First-principles data

Q: What does r²SCAN+rVV10 give for CaGeSe2 in Pm?
A: The total magnetic moment per atom is 0.00 μB/atom.